DFT results

DFT-r2SCAN run on SrEuSi (space group Pnma) finished: energy above the convex hull = 0.0 meV atom⁻¹, cohesion energy = 3.39 eV atom⁻¹, ρ = 4.70 g cm⁻³
r2SCAN+U run on Sr2Mn2O5 (space group Pbam, No. 55) finished: energy above the convex hull = 0.0 meV atom⁻¹, ρ = 5.35 g cm⁻³
DFT-r2SCAN run on BeCr2Se4 (space group Fd-3m, No. 227) finished: energy above the convex hull = 4 meV atom⁻¹, cohesion energy = 3.84 eV atom⁻¹, ρ = 5.31 g cm⁻³
r2SCAN+rVV10 run on RbGe2Cl5 (space group Cmcm) finished: energy above the convex hull = 53 meV atom⁻¹, cohesion energy = 3.23 eV atom⁻¹, ρ = 3.09 g cm⁻³
r2SCAN+U run on szomolnokite (FeSO4·H2O) finished: energy above the convex hull = 0.0 meV atom⁻¹, ρ = 3.07 g cm⁻³ [measured: density 3.08 g/cm³ (szomolnokite, X-ray density from cell)]
DFT-r2SCAN run on Ra2NpAmO6 (space group Fm-3m, No. 225) finished: energy above the convex hull = 6 meV atom⁻¹, cohesion energy = 5.86 eV atom⁻¹, ρ = 9.69 g cm⁻³, DFT+SOC formation energy = -3.210 eV atom⁻¹
r2SCAN+rVV10 run on C7H5AgN4 (space group P21/c, No. 14) finished: energy above the convex hull = 290 meV atom⁻¹, cohesion energy = 5.05 eV atom⁻¹, ρ = 2.44 g cm⁻³
DFT-r2SCAN run on BaRuO5 (space group R-3c, No. 167) finished: energy above the convex hull = 126 meV atom⁻¹, cohesion energy = 4.65 eV atom⁻¹, ρ = 4.56 g cm⁻³
r2SCAN+rVV10 run on ScSb2S4Br (space group C2/m) finished: energy above the convex hull = 0.0 meV atom⁻¹, cohesion energy = 3.94 eV atom⁻¹, ρ = 4.16 g cm⁻³, DFT+SOC formation energy = -0.986 eV atom⁻¹
DFT-r2SCAN run on SnF3 (space group Fm-3m, No. 225) finished: energy above the convex hull = 36 meV atom⁻¹, cohesion energy = 4.04 eV atom⁻¹, ρ = 3.54 g cm⁻³, DFT+SOC formation energy = -2.560 eV atom⁻¹
r2SCAN+U run on Cu2RuO5 (space group C2/m, No. 12) finished: energy above the convex hull = 90 meV atom⁻¹, ρ = 4.82 g cm⁻³
r2SCAN+rVV10 run on Cs5Au2OI (space group Immm, No. 71) finished: energy above the convex hull = 73 meV atom⁻¹, cohesion energy = 2.66 eV atom⁻¹, ρ = 5.12 g cm⁻³, DFT+SOC formation energy = -0.874 eV atom⁻¹
DFT-r2SCAN run on CsScTe3O8 (space group P-1, No. 2) finished: energy above the convex hull = 0.0 meV atom⁻¹, cohesion energy = 4.42 eV atom⁻¹, ρ = 4.84 g cm⁻³, DFT+SOC formation energy = -1.776 eV atom⁻¹
DFT-r2SCAN run on NdBi(PO4)2 (space group I-4m2) (remark: 4f levels left out) finished: energy above the convex hull = 24 meV atom⁻¹, ρ = 5.74 g cm⁻³, DFT+SOC formation energy = -2.607 eV atom⁻¹
r2SCAN+rVV10 run on Tl5AuCl4 (space group I4/m, No. 87) finished: energy above the convex hull = 76 meV atom⁻¹, cohesion energy = 2.99 eV atom⁻¹, ρ = 7.45 g cm⁻³, DFT+SOC formation energy = -0.822 eV atom⁻¹
r2SCAN+rVV10 run on Rb2Pd3Se4 (space group Fmmm) finished: energy above the convex hull = 0.0 meV atom⁻¹, cohesion energy = 3.68 eV atom⁻¹, ρ = 5.65 g cm⁻³